Q: What does PET-MAD, Reuss's bound at 300 K, on a structure that the potential relaxed and DFT didn't give for CuIn₂KS₄ (space group I-4m2, no. 119)?
A: The MLIP-predicted bulk modulus (Reuss average) at 300 K is 43.8 GPa.

Q: What does r2SCAN meta-GGA give for Ga₂Li (space group Imma, no. 74)?
A: The ρ_calc is 4.73 g/cm³, the cohesive energy per atom is 2.69 eV per atom and the D(E_F) is 0.21 per eV per atom.

Q: What does r2SCAN meta-GGA give for AlPt₄SiZn (space group P4/mmm, no. 123)?
A: The ρ_calc is 14.49 g/cm³, the energy above the lowest-energy combination of other phases is 36 meV atom⁻¹, the cohesive energy per atom is 5.43 eV per atom and the D(E_F) is 0.20 per eV per atom.

Task: estimate the GGA-PBE result for HgZnS2 (space group R3m).
Answer: modulus of rigidity (Hill average) 21.60 GPa, aggregate Young's modulus Y (VRH) 57.68 GPa, C11 87.45 GPa, C12 40.28 GPa and C13 40.31 GPa

Q: What does r2SCAN meta-GGA give for Ca2GdTaO6 (space group P21/c) (remark: the magnetic order is undecided)?
A: The maximum local moment m_max is 6.84 μB, the saturation magnetisation μ_0M_s is 0.61 T and the energy gain of the FM state over the most stable alternative spin configuration is 0.0 meV per magnetic atom.

Task: estimate the r2SCAN meta-GGA result for CaN₄SrTi₂ (space group P4/nmm, no. 129).
Answer: ρ_calc 4.15 g/cm³ and cohesive energy per atom 5.67 eV per atom

Task: estimate the GGA-PBEsol result for Ba₂O₆TiZr (space group P4/mmm, no. 123) ((001) in-plane biaxial strain of +3%).
Answer: m_h* (harmonic average over directions) 1.248 m_e and mean in-plane stress σ_∥ (positive = tensile) 9.098 GPa

Q: What does r2SCAN meta-GGA give for Ir₄ScZn₃ (space group Im-3m, no. 229)?
A: The formation energy per atom is -0.43 eV per atom.

Task: estimate the r2SCAN meta-GGA result for Ir2CuAl (space group P3m1).
Answer: C13 131.5 GPa, C33 439.1 GPa, C44 90.80 GPa, unscreened plasma energy averaged over polarisation directions 4.892 eV, Drude ħω_p (ab-plane component) 5.384 eV and unscreened plasma frequency along c 3.716 eV

Q: What does GGA-PBEsol give for BeSO4 (space group I-4) (+1% biaxial strain in the (001) plane)?
A: The transverse elastic wave velocity in the polycrystal is 3.659 km/s and the θ_D^el is 520.5 K.

Q: What does r2SCAN meta-GGA give for the (111) surface of Mg3Cd (space group Pm-3m) (5.0 Å film)?
A: The work function is 3.88 eV.

Task: estimate the DFT-LDA result for a sheet of C (two layers, parallel, C over C) (remark: doubtful: it includes the strain energy of another functional's geometry).
Answer: interlayer binding energy of the bilayer 0.086 J/m²

Task: estimate the r2SCAN+U result for AgCl₆CoPd (space group Cm, no. 8).
Answer: ρ_calc 3.71 g/cm³ and energy above the lowest-energy combination of other phases 50 meV atom⁻¹

Q: What does r2SCAN meta-GGA give for Li2TeO4 (space group P4122)?
A: The magnetization M is 0.00 μ_B/atom.

Q: What does GGA-PBEsol give for ZrRuNiSi2 (space group I-4m2)?
A: The formation energy per atom is -0.84 eV per atom.

Q: What does r2SCAN+U give for CrF₆Na₃ (space group R-3, no. 148)?
A: The ρ_calc is 3.10 g/cm³.

Task: estimate the GGA-PBEsol result for MgO₂Sr (space group P4/mmm, no. 123) (remark: doubtful: the cell and its end members may not have kept one structure).
Answer: energy of mixing ΔE_mix (reference states: SrO and MgO, both in space group Fm-3m) 358.7 meV atom⁻¹

Q: What does r2SCAN meta-GGA give for Al₂Ru₃Ti (space group P-3m1, no. 164)?
A: The lowest Γ-point phonon frequency excluding acoustic modes (imaginary reported as negative) is 180.8 1/cm.

Q: What does r2SCAN+rVV10 give for TlInSe2 (space group Fd-3m)?
A: The ρ_calc is 7.52 g/cm³, the energy above the lowest-energy combination of other phases is 62 meV atom⁻¹ and the cohesive energy per atom is 3.20 eV per atom.
In experiments on TlInSe2 (tetragonal, I4/mcm), the density is 7.18 g/cm³ (single crystal, 293 K).

Task: estimate the HSE06 hybrid DFT result for a (110) thin film of AgGaS₂ (thickness ≈ 8 Å, indices referred to the ordered cell).
Answer: theoretical smallest direct gap 2.819 eV

Task: estimate the Boltzmann equation in PET-MAD, on a structure that the potential relaxed and DFT didn't result for As₂BaCa (space group P-6m2, no. 187) (temperature: 300).
Answer: fractional contribution of the wave-like channel to κ_ph at T = 300 K from the BTE using a machine-learning potential (MLP) 1 %, four-phonon scattering fraction for heat-carrying phonons at 300 K (BTE, MLIP) 7 % and phonon MFP at 50% of cumulative κ_L at 300 K from the Boltzmann transport equation with an MLIP 27.7 nm

Task: estimate the r2SCAN meta-GGA result for O₄Pb₂Rb (space group P2/m, no. 10).
Answer: atomic volume 19.9 Å^3/atom

Q: What does r2SCAN meta-GGA give for BBaNdO₄ (space group Pm, no. 6)?
A: The formation energy per atom is -3.23 eV per atom.

Q: What does GGA-PBEsol give for LiMg (space group P-6m2, no. 187) (constrained to the LiPt lattice) (remark: without LO-TO splitting)?
A: The highest optical phonon frequency at Γ is 567 1/cm.